Computed values

crystal  symmetry  functional  result
LiFeSi2  Fm-3m, No. 225  r²SCAN  cell volume V 171.0 Å³; number of atoms in the cell 16
La3Ce2ThP6  C2/m, No. 12  r2SCAN+rVV10  cell volume V (24 atoms) 636.7 Å³
La2Ni12P7  P-3  PBE  cell volume V (21 atoms) 273.8 Å³
Ba2NCl  R-3m, No. 166  r²SCAN  cell volume V (hexagonal axes, Z = 3) 333.5 Å³
In4NP3  P3m1  LDA  cell volume V 177.7 Å³; number of atoms in the cell 8
huntite-type terbium aluminum borate  -  r²SCAN  cell volume V (hexagonal axes, 60 atoms) 540.6 Å³
TaNb2  Cmcm, No. 63  r2SCAN+SOC  cell volume V 216.3 Å³; number of formula units Z 4
PbSnS2  Pmc21, No. 26  PBE  cell volume V 211.7 Å³; number of atoms in the cell 8
Ga8Te3S5  R3m  optB86b-vdW  cell volume V (hexagonal axes) 1214 Å³; number of atoms in the cell 48; volume per atom 25.29 Å³
WIr  P4/mmm  r2SCAN+SOC  cell volume V 29.76 Å³; number of atoms in the cell 2
ScHfSn  P4/nmm, No. 129  PBEsol  cell volume V 135.7 Å³; number of formula units Z 2
LiAgCl2  P4/mmm, No. 123  rev-vdW-DF2  cell volume V (Z = 1) 79.35 Å³
HgF  I4/mmm  r2SCAN+D3(BJ)  cell volume V (8 atoms) 144.3 Å³
Li2La2Si3  Cmcm, No. 63  r²SCAN  cell volume V 590.8 Å³; number of atoms in the cell 28
Li4Mo3O8  R3m, No. 160  r²SCAN  cell volume V (hexagonal axes) 420.3 Å³; number of formula units Z 3; volume per atom 9.340 Å³
Cs2TlFeF6  Fm-3m  PBE  cell volume V 826.1 Å³; number of atoms in the cell 40
CsZnAs  C2/m, No. 12  r²SCAN  cell volume V (Z = 4) 397.6 Å³; volume per atom 33.14 Å³
ScSbSe3  P21/m, No. 11  BEEF-vdW  cell volume V (10 atoms) 285.6 Å³; volume per atom 28.56 Å³
HfGeSi2S8  P3m1, No. 156  MACE-MPA-0 (machine-learned potential)  cell volume V (12 atoms) 518.6 Å³
Ba2SnTcO6  P4/mmm, No. 123  r²SCAN  cell volume V 272.4 Å³; number of atoms in the cell 20
EuMgSi  Pnma, No. 62  PBE+U  cell volume V 296.2 Å³; number of formula units Z 4
MnFe3F10  C2/m, No. 12  r2SCAN+U  cell volume V (56 atoms) 731.9 Å³; volume per atom 13.07 Å³
NiVReO7  R3, No. 146  r2SCAN+U  cell volume V (hexagonal axes, 30 atoms) 520.8 Å³
HfZrO  P2/m, No. 10  r²SCAN  cell volume V 93.39 Å³; number of formula units Z 2
double perovskite Sr2CaWO6  P21/c, No. 14  r²SCAN  cell volume V 277.2 Å³; number of formula units Z 2
BaIn2Te4  I422, No. 97  r²SCAN  cell volume V 540.5 Å³; number of atoms in the cell 14
NbReS4  P-6m2, No. 187  rev-vdW-DF2  cell volume V (6 atoms) 109.9 Å³
ZrNbFe2P2  Pmn21  MACE-MPA-0 (machine-learned potential)  cell volume V (Z = 2) 160.6 Å³
CsGaTe2  C2/c, No. 15  r²SCAN  cell volume V 672.6 Å³; number of atoms in the cell 16
In4Ga2P3As3  Cm  PBEsol  cell volume V (Z = 2) 596.3 Å³
cubic tin(II) telluride  -  r²SCAN  cell volume V (Z = 4) 258.5 Å³
lanthanum copper oxysulfide  P4/nmm, No. 129  PBEsol  cell volume V (8 atoms) 129.8 Å³